ZnCdMg2S4 (I-42m, tetragonal) / r²SCAN+rVV10 / largest longitudinal-mode acousto-optic figure of merit: 1.10 10⁻¹⁵ s³/kg / maximum Brillouin figure of merit n⁷p²/(ρv): 51.5 10⁻⁹ m² s/kg / pressure coefficient of the mean refractive index: 1.05 10⁻³ per GPa / largest stress-optical coefficient: 16.8 per TPa
ZrPbO4 (I4_1/a, tetragonal) / r²SCAN+rVV10 / largest longitudinal-mode acousto-optic figure of merit: 12.39 10⁻¹⁵ s³/kg / maximum Brillouin figure of merit n⁷p²/(ρv): 938.4 10⁻⁹ m² s/kg / pressure coefficient of the mean refractive index: -4.82 10⁻³ per GPa